Formula, Space group, Case, Method, Remark, Result
In3TaTi4, #139, -, r²SCAN, -, Ta quadrupolar coupling magnitude 419 MHz; highest nuclear quadrupole resonance frequency of tantalum 89.7 MHz
Nb2FeCo9, P4/mmm, -, r²SCAN, -, unscreened plasma energy of the conduction electrons 3.44 eV; lowest bare plasma energy over all polarisations 2.76 eV; lowest volume plasmon energy E_p 15.94 eV; −ε_1/ε_2 at 633 nm 0.02; solar absorptance α_s (opaque) 36 %; luminous transmittance of a 10 nm thick film 11 %
As2BaCu4, #166, -, r²SCAN + SOC, "The undoped crystal's own electrons and holes change the coefficient by 10 μV/K or more up to 10²¹ per cm³ at 300 K, up to 10²¹ at 600 K and up to 10²¹ at 900 K, and the second set's often at heavier doping and lower temperature too. Those values, of which some even have their sign reversed, hang on the overlap, and on giving electrons and holes the same relaxation time. r2SCAN can close a real gap", intrinsic carrier concentration n_i at room temperature 1.4e+21 cm⁻³; intrinsic carrier concentration n_i at T = 600 K 1.5e+21 cm⁻³; intrinsic carrier concentration n_i at T = 900 K 1.6e+21 cm⁻³
AsBa2OPZn2, #8, "(010)-oriented surface, 4.0 Å film", GGA-PBEsol, -, surface electron affinity χ 2.54 eV
NaAu3HfTe4, P-43m, -, r²SCAN, -, "calculated density 7.754 g/cm3; mean nearest-neighbour distance 2.772 Å; lattice parameter along the a axis 6.534 Å; ⟨d_NN⟩ (Hf site, 4-fold coordination) 2.725 Å"
C17H15N2O2, #9, -, r²SCAN+rVV10, -, formation energy relative to the convex hull 271 meV atom⁻¹; E_coh 5.07 eV per atom; calculated density 1.46 g/cm3
Ba4OSb2, #107, -, r²SCAN, -, ordinary refractive index 2.843; n_c 2.766
amorphous Zn79In12Ga9 oxide, -, -, r²SCAN, a learned potential made the glass, static dielectric constant ε_0 12.737
AgAlF6Na, #102, -, r²SCAN shifted to the HSE06 gap, -, refractive index n (λ → ∞) 1.56; ion-clamped dielectric constant 2.43; index of refraction at 589 nm 1.62; long-wavelength refractive-index anisotropy 0.074; birefringence at 589 nm 0.119; lowest photon energy with direct absorption coefficient α_dir ≥ 1 μm⁻¹ 2.51 eV
AsMnPd, #62, -, r²SCAN, -, "plasma frequency 2.91 eV; rms Fermi velocity ⟨v_F²⟩^(1/2) 4.47 ×10⁵ m/s; electrical resistivity times electron MFP 28.8 ×10⁻¹⁶ Ω m²; ω_p,min 2.56 eV; ω_p,max 3.26 eV; ρ × λ (best axis) 23.3 ×10⁻¹⁶ Ω m²"
LiHfGe, I4/mmm, -, r²SCAN, -, shear modulus μ 62 GPa; Young modulus 150 GPa
Al3Cu2NiScY2, #38, -, r²SCAN, -, lattice parameter along the a axis 3.854 Å; lattice parameter b 12.11 Å; unit-cell edge length c 6.930 Å
Al28Cr8Y3, #12, -, r²SCAN, -, density of electronic states at ε_F 0.36 per eV per atom
GaZr3, #221, -, r²SCAN, -, 4d orbital population per Zr atom (occupied states) 3.1; DOS-weighted average of E − E_F over occupied Zr 4d states -1.54 eV; 4s orbital population per Ga atom (occupied states) 1.1; DOS-weighted average of E − E_F over occupied Ga 4s states -6.80 eV; 4p orbital population per Ga atom (occupied states) 2.5; DOS-weighted average of E − E_F over occupied Ga 4p states -2.36 eV
AlPtSi, #129, -, optB86b-vdW, -, formation energy -0.67 eV per atom
Sn4Se3S, Pmn21, -, r²SCAN+rVV10, -, occupied S 3p band centre relative to the VBM -3.57 eV
CuO8W2Yb, #13, at 300 K, r²SCAN, -, third-order force as a percentage of the second-order force for classical thermal displacements 16; percent 4-phonon contribution to τ⁻¹ of heat-carrying phonons 10; percentage of lattice thermal conductivity from wave-like tunnelling 22
Cu2HfSTe2, #12, -, r²SCAN, -, zz component of the Hf electric-field-gradient tensor in its principal axis system 11.3 ×10²¹ V/m²; electric field gradient asymmetry η at the hafnium nucleus 0.04; Hf quadrupolar coupling magnitude 920 MHz; highest nuclear quadrupole resonance frequency of hafnium 197 MHz; zz component of the S electric-field-gradient tensor in its principal axis system 4.43 ×10²¹ V/m²; electric field gradient asymmetry η at the sulfur nucleus 0.27
Hf2PtW, #123, -, r²SCAN, -, "calculated density 16.87 g/cm3; mean nearest-neighbour distance 2.859 Å; lattice parameter along the a axis 3.337 Å; unit-cell edge length c 6.503 Å; ⟨d_NN⟩ (W site, 8-fold coordination) 2.853 Å"
Mg6In2Ga, C2/m, -, r²SCAN, -, 4p orbital population per Ga atom (occupied states) 3.1; DOS-weighted average of E − E_F over occupied Ga 4p states -2.65 eV
CuFeRh4Se8, #216, -, r²SCAN, -, elastic stiffness constant C11 146 GPa; elastic stiffness constant C12 70.1 GPa; elastic stiffness constant C44 37.9 GPa
LaSr, #164, -, GGA-PBEsol, -, lowest optical-branch frequency at the BZ center (negative for an imaginary mode) 30.34 1/cm; ρ_ph(300 K) in the ab plane 186.5 uOhm cm; c-axis resistivity due to electron-phonon scattering at room temperature 122.3 uOhm cm; λ_ep 1.022; conduction-electron mean free path at room temperature 2.034 nm
Ba3InLaO12W2, #160, -, r²SCAN shifted to the HSE06 gap, -, ordinary refractive index at 589 nm 2.22; c-axis refractive index at 589 nm 2.18
CdO4Zn3, #115, -, PET-OMat-S+D3(BJ) (machine-learned potential), -, bulk modulus 124 GPa